DFT results

- tetragonal In3 Sr1 in I4/mcm: r2SCAN+rVV10 E_f -0.40 eV atom⁻¹
- trigonal I6 Mn1 Th1 in P3̄1m: r2SCAN+U+rVV10 volume per atom 42.2 Å³ per atom